First-principles data

orthorhombic Ga4Sb2O9 (Pbam, no. 55)
functional: r2SCAN
zz component of the Sb electric-field-gradient tensor in its principal axis system: -35.7 ×10²¹ V/m²
quadrupole asymmetry parameter for antimony: 0.09
size of the Sb NMR quadrupolar coupling CQ: 469 MHz
highest Sb NQR frequency: 141 MHz

C11H8BrNO3 (P-1)
functional: r2SCAN+rVV10
zz component of the N electric-field-gradient tensor in its principal axis system: -8.20 ×10²¹ V/m²
quadrupole asymmetry parameter for nitrogen: 0.05
size of the N NMR quadrupolar coupling CQ: 4.05 MHz
highest N NQR frequency: 3.09 MHz
zz component of the Br electric-field-gradient tensor in its principal axis system: 73.4 ×10²¹ V/m²
quadrupole asymmetry parameter for bromine: 0.05

monoclinic C10H14ClNO3 (P2_1, no. 4)
functional: r2SCAN+rVV10
zz component of the N electric-field-gradient tensor in its principal axis system: 2.16 ×10²¹ V/m²
quadrupole asymmetry parameter for nitrogen: 0.23
size of the N NMR quadrupolar coupling CQ: 1.07 MHz
highest N NQR frequency: 0.861 MHz
zz component of the Cl electric-field-gradient tensor in its principal axis system: -3.59 ×10²¹ V/m²
quadrupole asymmetry parameter for chlorine: 0.79

orthorhombic La2Ag3 (Fdd2, no. 43)
functional: r2SCAN
zz component of the La electric-field-gradient tensor in its principal axis system: 5.40 ×10²¹ V/m²
quadrupole asymmetry parameter for lanthanum: 0.59
size of the La NMR quadrupolar coupling CQ: 26.9 MHz
highest La NQR frequency: 5.55 MHz

monoclinic La4CuTe3 (P2/c, no. 13)
functional: r2SCAN+rVV10
zz component of the Cu electric-field-gradient tensor in its principal axis system: 4.33 ×10²¹ V/m²
quadrupole asymmetry parameter for copper: 0.09
size of the Cu NMR quadrupolar coupling CQ: 23.0 MHz
highest Cu NQR frequency: 11.5 MHz

Li2VPN4 (I-4)
functional: r2SCAN
zz component of the N electric-field-gradient tensor in its principal axis system: 2.92 ×10²¹ V/m²
quadrupole asymmetry parameter for nitrogen: 0.17
size of the N NMR quadrupolar coupling CQ: 1.44 MHz
highest N NQR frequency: 1.14 MHz

tetragonal PrAlGe (I4_1md, no. 109)
functional: r2SCAN
zz component of the Al electric-field-gradient tensor in its principal axis system: -0.49 ×10²¹ V/m²
quadrupole asymmetry parameter for aluminum: 0.55
size of the Al NMR quadrupolar coupling CQ: 1.74 MHz
highest Al NQR frequency: 0.495 MHz
zz component of the Ge electric-field-gradient tensor in its principal axis system: -2.64 ×10²¹ V/m²
quadrupole asymmetry parameter for germanium: 0.67

monoclinic Rb3La2ScTe6 (C2/m, no. 12)
functional: r2SCAN+rVV10
zz component of the La electric-field-gradient tensor in its principal axis system: 2.64 ×10²¹ V/m²
quadrupole asymmetry parameter for lanthanum: 0.05
size of the La NMR quadrupolar coupling CQ: 13.2 MHz
highest La NQR frequency: 2.82 MHz
zz component of the Sc electric-field-gradient tensor in its principal axis system: -0.23 ×10²¹ V/m²
quadrupole asymmetry parameter for scandium: 0.57

triclinic LiLaAmSbO6 (P-1, no. 2)
functional: r2SCAN
zz component of the La electric-field-gradient tensor in its principal axis system: -13.1 ×10²¹ V/m²
quadrupole asymmetry parameter for lanthanum: 0.82
size of the La NMR quadrupolar coupling CQ: 65.4 MHz
highest La NQR frequency: 13.0 MHz

monoclinic Ba3Au3O (C2/m, no. 12)
functional: r2SCAN
zz component of the O electric-field-gradient tensor in its principal axis system: 0.84 ×10²¹ V/m²
quadrupole asymmetry parameter for oxygen: 0.73
size of the O NMR quadrupolar coupling CQ: 0.519 MHz
highest O NQR frequency: 0.143 MHz

Y4SbTe3 (Pm-3m)
functional: r2SCAN+rVV10
zz component of the Sb electric-field-gradient tensor in its principal axis system: 0.00 ×10²¹ V/m²
zz component of the Te electric-field-gradient tensor in its principal axis system: 1.30 ×10²¹ V/m²
quadrupole asymmetry parameter for tellurium: 0.00

monoclinic C22H10Cl2F2O4 (P2_1/c, no. 14)
functional: r2SCAN+rVV10
zz component of the Cl electric-field-gradient tensor in its principal axis system: 35.9 ×10²¹ V/m²
quadrupole asymmetry parameter for chlorine: 0.07
size of the Cl NMR quadrupolar coupling CQ: 70.9 MHz
highest Cl NQR frequency: 35.5 MHz
zz component of the F electric-field-gradient tensor in its principal axis system: 27.3 ×10²¹ V/m²
quadrupole asymmetry parameter for fluorine: 0.22

cubic Ce3Ni6Si2 (Im-3m, no. 229)
functional: r2SCAN
zz component of the Ni electric-field-gradient tensor in its principal axis system: -2.85 ×10²¹ V/m²
quadrupole asymmetry parameter for nickel: 0.71
size of the Ni NMR quadrupolar coupling CQ: 11.2 MHz
highest Ni NQR frequency: 6.03 MHz
zz component of the Si electric-field-gradient tensor in its principal axis system: -1.14 ×10²¹ V/m²
quadrupole asymmetry parameter for silicon: 0.00

monoclinic La3Al2Sn4 (C2/m, no. 12)
functional: r2SCAN
zz component of the Al electric-field-gradient tensor in its principal axis system: 1.05 ×10²¹ V/m²
quadrupole asymmetry parameter for aluminum: 0.70
size of the Al NMR quadrupolar coupling CQ: 3.73 MHz
highest Al NQR frequency: 1.04 MHz

hexagonal Ta2SiC (P6_3/mmc, no. 194)
functional: r2SCAN
zz component of the Ta electric-field-gradient tensor in its principal axis system: 0.21 ×10²¹ V/m²
quadrupole asymmetry parameter for tantalum: 0.00
size of the Ta NMR quadrupolar coupling CQ: 16.2 MHz
highest Ta NQR frequency: 3.47 MHz
zz component of the Si electric-field-gradient tensor in its principal axis system: -4.41 ×10²¹ V/m²
quadrupole asymmetry parameter for silicon: 0.00

monoclinic InAtBr2 (C2/m, no. 12)
functional: r2SCAN+rVV10
zz component of the In electric-field-gradient tensor in its principal axis system: 1.68 ×10²¹ V/m²
quadrupole asymmetry parameter for indium: 0.01
size of the In NMR quadrupolar coupling CQ: 31.3 MHz
highest In NQR frequency: 5.22 MHz
zz component of the At electric-field-gradient tensor in its principal axis system: -109 ×10²¹ V/m²
quadrupole asymmetry parameter for astatine: 0.24

hexagonal ScPd6Si4 (P-6m2, no. 187)
functional: r2SCAN
zz component of the Sc electric-field-gradient tensor in its principal axis system: -2.52 ×10²¹ V/m²
quadrupole asymmetry parameter for scandium: 0.00
size of the Sc NMR quadrupolar coupling CQ: 13.4 MHz
highest Sc NQR frequency: 2.88 MHz

rhombohedral Mn2Sb3 (R-3c, no. 167)
functional: r2SCAN
zz component of the Mn electric-field-gradient tensor in its principal axis system: -0.48 ×10²¹ V/m²
quadrupole asymmetry parameter for manganese: 0.00
size of the Mn NMR quadrupolar coupling CQ: 3.86 MHz
highest Mn NQR frequency: 1.16 MHz
zz component of the Sb electric-field-gradient tensor in its principal axis system: 24.2 ×10²¹ V/m²
quadrupole asymmetry parameter for antimony: 0.26

triclinic ZnSnP2O7 (P-1, no. 2)
functional: r2SCAN
zz component of the Zn electric-field-gradient tensor in its principal axis system: -4.31 ×10²¹ V/m²
quadrupole asymmetry parameter for zinc: 0.62
size of the Zn NMR quadrupolar coupling CQ: 12.7 MHz
highest Zn NQR frequency: 3.58 MHz
zz component of the Sn electric-field-gradient tensor in its principal axis system: -20.7 ×10²¹ V/m²
quadrupole asymmetry parameter for tin: 0.95

Cs8Au3HBr4 (R-3m)
functional: r2SCAN+rVV10
zz component of the H electric-field-gradient tensor in its principal axis system: 0.00 ×10²¹ V/m²

hexagonal TiCuSn (P6_3/mmc, no. 194)
functional: r2SCAN
zz component of the Ti electric-field-gradient tensor in its principal axis system: -6.17 ×10²¹ V/m²
quadrupole asymmetry parameter for titanium: 0.02
size of the Ti NMR quadrupolar coupling CQ: 36.9 MHz
highest Ti NQR frequency: 7.90 MHz
zz component of the Cu electric-field-gradient tensor in its principal axis system: -0.60 ×10²¹ V/m²
quadrupole asymmetry parameter for copper: 0.12

trigonal Cs2TiNb6O18 (P-3m1, no. 164)
functional: r2SCAN
zz component of the Cs electric-field-gradient tensor in its principal axis system: 0.33 ×10²¹ V/m²
quadrupole asymmetry parameter for cesium: 0.00
size of the Cs NMR quadrupolar coupling CQ: 0.028 MHz
highest Cs NQR frequency: 0.006 MHz
zz component of the Ti electric-field-gradient tensor in its principal axis system: -0.165 ×10²¹ V/m²
quadrupole asymmetry parameter for titanium: 0.00

orthorhombic CaGa2Te4 (Cccm, no. 66)
functional: r2SCAN+rVV10
zz component of the Ca electric-field-gradient tensor in its principal axis system: -0.77 ×10²¹ V/m²
quadrupole asymmetry parameter for calcium: 0.99
size of the Ca NMR quadrupolar coupling CQ: 0.764 MHz
highest Ca NQR frequency: 0.146 MHz
zz component of the Ga electric-field-gradient tensor in its principal axis system: -1.13 ×10²¹ V/m²
quadrupole asymmetry parameter for gallium: 0.87

tetragonal Li6CrCl8 (I4/mmm, no. 139)
functional: r2SCAN+U
zz component of the Cr electric-field-gradient tensor in its principal axis system: -8.58 ×10²¹ V/m²
quadrupole asymmetry parameter for chromium: 0.00
size of the Cr NMR quadrupolar coupling CQ: 31.1 MHz
highest Cr NQR frequency: 15.6 MHz

tetragonal Ta2NiPt (P4mm, no. 99)
functional: r2SCAN
zz component of the Ni electric-field-gradient tensor in its principal axis system: -3.11 ×10²¹ V/m²
quadrupole asymmetry parameter for nickel: 0.00
size of the Ni NMR quadrupolar coupling CQ: 12.2 MHz
highest Ni NQR frequency: 6.09 MHz

Ca2NiPtO6 (C2/m)
functional: r2SCAN+U
zz component of the Ca electric-field-gradient tensor in its principal axis system: -2.84 ×10²¹ V/m²
quadrupole asymmetry parameter for calcium: 0.49
size of the Ca NMR quadrupolar coupling CQ: 2.80 MHz
highest Ca NQR frequency: 0.585 MHz
zz component of the Ni electric-field-gradient tensor in its principal axis system: 0.94 ×10²¹ V/m²
quadrupole asymmetry parameter for nickel: 0.31

monoclinic Ta5Mn (C2/m, no. 12)
functional: r2SCAN
zz component of the Mn electric-field-gradient tensor in its principal axis system: -2.33 ×10²¹ V/m²
quadrupole asymmetry parameter for manganese: 0.77
size of the Mn NMR quadrupolar coupling CQ: 18.6 MHz
highest Mn NQR frequency: 5.12 MHz

rhombohedral Na2Li2SrBi2 (R-3m, no. 166)
functional: r2SCAN+rVV10
zz component of the Bi electric-field-gradient tensor in its principal axis system: 13.0 ×10²¹ V/m²
quadrupole asymmetry parameter for bismuth: 0.00
size of the Bi NMR quadrupolar coupling CQ: 132 MHz
highest Bi NQR frequency: 22.0 MHz

Cs2Hg(CO3)2 (C2/m)
functional: r2SCAN
zz component of the Cs electric-field-gradient tensor in its principal axis system: -6.28 ×10²¹ V/m²
quadrupole asymmetry parameter for cesium: 0.17
size of the Cs NMR quadrupolar coupling CQ: 0.520 MHz
highest Cs NQR frequency: 0.111 MHz
quadrupole asymmetry parameter for carbon: 0.35

Cs2Pb2Te2Se (C2/m)
functional: r2SCAN+rVV10
zz component of the Te electric-field-gradient tensor in its principal axis system: -18.2 ×10²¹ V/m²
quadrupole asymmetry parameter for tellurium: 0.47
zz component of the Se electric-field-gradient tensor in its principal axis system: 26.9 ×10²¹ V/m²
quadrupole asymmetry parameter for selenium: 0.16

La5PtIn2 (Pbam)
functional: r2SCAN
zz component of the In electric-field-gradient tensor in its principal axis system: 5.75 ×10²¹ V/m²
quadrupole asymmetry parameter for indium: 0.51
size of the In NMR quadrupolar coupling CQ: 107 MHz
highest In NQR frequency: 17.5 MHz

monoclinic C14H20N4S (P2_1, no. 4)
functional: r2SCAN+rVV10
zz component of the S electric-field-gradient tensor in its principal axis system: 20.9 ×10²¹ V/m²
quadrupole asymmetry parameter for sulfur: 0.52
size of the S NMR quadrupolar coupling CQ: 35.1 MHz
highest S NQR frequency: 18.3 MHz